Calculated properties

cubic V15Rh [Pm-3m]
functional: r²SCAN
ε1 at 633 nm: -0.49
imaginary permittivity ε″ at 633 nm: 24

La5Ge3C [P63/mcm]
functional: r²SCAN
ε1 at 633 nm: 9.0
imaginary permittivity ε″ at 633 nm: 15

cubic Hf6Al6N [Fd-3m]
functional: r²SCAN
ε1 at 633 nm: 5.6
imaginary permittivity ε″ at 633 nm: 19

tetragonal Mg3AgIn12 [P4/mmm]
functional: r²SCAN
ε1 at 633 nm: -41
imaginary permittivity ε″ at 633 nm: 17

tetragonal HfZr6Al [P4/mmm]
functional: r²SCAN
ε1 at 633 nm: -10
imaginary permittivity ε″ at 633 nm: 24

monoclinic BaPt2BiSb [P21/m]
functional: r2SCAN+rVV10
ε1 at 633 nm: -3.3
imaginary permittivity ε″ at 633 nm: 12

rhombohedral Mo2C [R-3m]
functional: r²SCAN
ε1 at 633 nm: -0.28
imaginary permittivity ε″ at 633 nm: 17

hexagonal SrNb6Sn6 [P6/mmm]
functional: r²SCAN
ε1 at 633 nm: 3.5
imaginary permittivity ε″ at 633 nm: 18

orthorhombic CoPd2S4 [Imma]
functional: r²SCAN
ε1 at 633 nm: 2.9
imaginary permittivity ε″ at 633 nm: 18

MgZn4Ga5 [C2/m]
functional: r²SCAN
ε1 at 633 nm: -21
imaginary permittivity ε″ at 633 nm: 41

orthorhombic Pt3Ag [Cmmm]
functional: r²SCAN
ε1 at 633 nm: -17
imaginary permittivity ε″ at 633 nm: 17

HfRuRhGe [I-4m2]
functional: r²SCAN
ε1 at 633 nm: 17
imaginary permittivity ε″ at 633 nm: 17

hexagonal LaNiZn [P-62m]
functional: r²SCAN
ε1 at 633 nm: -5.0
imaginary permittivity ε″ at 633 nm: 23

tetragonal La2Sc2Bi2P [I4/mmm]
functional: r2SCAN+rVV10
ε1 at 633 nm: 6.7
imaginary permittivity ε″ at 633 nm: 9.8

tetragonal SrLa2SnO [P4/mmm]
functional: r2SCAN+rVV10
ε1 at 633 nm: 3.2
imaginary permittivity ε″ at 633 nm: 11

orthorhombic LiPrSn2 [Cmcm]
functional: r²SCAN
ε1 at 633 nm: 0.87
imaginary permittivity ε″ at 633 nm: 19